compound & symmetry & system & theory & remark & result \\
\hline
BaO(100) covered by NbAs2(20-1) & - & - & r²SCAN+rVV10 & this method failed a lab check: work of separation & interfacial work of separation 0.533 J/m^2 \\
SrCu2O3 & Cmmm & Ca substituting for Cu, 1 in 12 & BEEF-vdW & doubtful: it includes the strain energy of another functional's geometry & energy of substitution -3.86 eV \\
Sr2Cu2Cr2TeS5 & Pm & - & HSEsol & - & max. atomic spin moment ms 3.070 Bohr magnetons \\
Ni-Cu-Au compound Ni2CuAu & I-4m2, no. 119 & - & DFT-r2SCAN & - & μ_0M_s 0.29 T; electron spin polarisation at εF -71 % \\